## iridarsenite (IrAs2) (P21/c), at 300 K
r2SCAN results
median free path of the heat carriers: 140 nm
median phonon group velocity (heat-carrying modes): 2.8 km s⁻¹
τ_median of heat-conducting phonons: 43 ps

## orthorhombic copper germanate, at 300 K
r2SCAN+rVV10 results
median free path of the heat carriers: 17 nm
median phonon group velocity (heat-carrying modes): 2.8 km s⁻¹
τ_median of heat-conducting phonons: 5.0 ps

## Ba2YTaO6 (I4/m), at 300 K
r2SCAN results
median free path of the heat carriers: 1.8 nm
median phonon group velocity (heat-carrying modes): 2.2 km s⁻¹
τ_median of heat-conducting phonons: 0.86 ps

## Mn-Pd compound Mn3Pd5 (Cmmm, No. 65), at 600 K
r2SCAN results
median free path of the heat carriers: 5.9 nm
median phonon group velocity (heat-carrying modes): 2.4 km s⁻¹
τ_median of heat-conducting phonons: 2.3 ps

## Sr3BiN (strontium bismuth nitride) (P63/mmc, No. 194), at 600 K
r2SCAN+rVV10 results
median free path of the heat carriers: 6.9 nm
median phonon group velocity (heat-carrying modes): 2.2 km s⁻¹
τ_median of heat-conducting phonons: 2.8 ps

## zinc metaarsenite (P42/mbc, No. 135), at 300 K
r2SCAN results
median free path of the heat carriers: 18 nm
median phonon group velocity (heat-carrying modes): 2.4 km s⁻¹
τ_median of heat-conducting phonons: 6.8 ps

## α-lithium gallate (R-3m, No. 166), at 300 K
r2SCAN results
median free path of the heat carriers: 19 nm
median phonon group velocity (heat-carrying modes): 4.6 km s⁻¹
τ_median of heat-conducting phonons: 3.9 ps

## antifluorite lithium sulfide (Fm-3m, No. 225), at 300 K
r2SCAN results
median free path of the heat carriers: 17 nm
median phonon group velocity (heat-carrying modes): 4.1 km s⁻¹
τ_median of heat-conducting phonons: 4.2 ps

## Li2BaSiSe4 (I-42m), at 300 K
r2SCAN+rVV10 results
median free path of the heat carriers: 29 nm
median phonon group velocity (heat-carrying modes): 2.0 km s⁻¹
τ_median of heat-conducting phonons: 13 ps

## CaPtGeO6 (P-31c, No. 163), at 300 K
r2SCAN results
median free path of the heat carriers: 35 nm
median phonon group velocity (heat-carrying modes): 2.9 km s⁻¹
τ_median of heat-conducting phonons: 12 ps

## Cu4ZrTe4 (copper zirconium telluride) (I-42m, No. 121), at 600 K
r2SCAN+rVV10 results
median free path of the heat carriers: 30 nm
median phonon group velocity (heat-carrying modes): 1.9 km s⁻¹
τ_median of heat-conducting phonons: 13 ps

## TlPd3O4 (Fm-3m), at 600 K
r2SCAN results
median free path of the heat carriers: 12 nm
median phonon group velocity (heat-carrying modes): 1.9 km s⁻¹
τ_median of heat-conducting phonons: 7.4 ps

## 33R-silicon carbide, at 300 K
r2SCAN results
median free path of the heat carriers: 520 nm
median phonon group velocity (heat-carrying modes): 7.0 km s⁻¹
τ_median of heat-conducting phonons: 64 ps

## ilmenite cobalt(II) titanate, at 600 K
r2SCAN+U results
median free path of the heat carriers: 21 nm
median phonon group velocity (heat-carrying modes): 3.9 km s⁻¹
τ_median of heat-conducting phonons: 4.3 ps

## YPSe2S2 (P-1, No. 2), at 600 K
r2SCAN+rVV10 results
median free path of the heat carriers: 15 nm
median phonon group velocity (heat-carrying modes): 1.8 km s⁻¹
τ_median of heat-conducting phonons: 7.6 ps

## RbCuO (rubidium copper oxide) (I4/mmm, No. 139), at 300 K
r2SCAN results
median free path of the heat carriers: 17 nm
median phonon group velocity (heat-carrying modes): 1.5 km s⁻¹
τ_median of heat-conducting phonons: 9.6 ps

## wollastonite (calcium metasilicate) (P-1, No. 2), at 300 K
r2SCAN results
median free path of the heat carriers: 39 nm
median phonon group velocity (heat-carrying modes): 3.9 km s⁻¹
τ_median of heat-conducting phonons: 7.9 ps

## praseodymium indate perovskite, at 600 K
r2SCAN results
median free path of the heat carriers: 16 nm
median phonon group velocity (heat-carrying modes): 2.7 km s⁻¹
τ_median of heat-conducting phonons: 5.5 ps

## Ag2CdGeTe4 (I-4), at 300 K
r2SCAN+rVV10 results
median free path of the heat carriers: 32 nm
median phonon group velocity (heat-carrying modes): 1.5 km s⁻¹
τ_median of heat-conducting phonons: 17 ps

## wolframite-type manganese molybdate, at 600 K
r2SCAN+U results
median free path of the heat carriers: 4.3 nm
median phonon group velocity (heat-carrying modes): 2.9 km s⁻¹
τ_median of heat-conducting phonons: 1.5 ps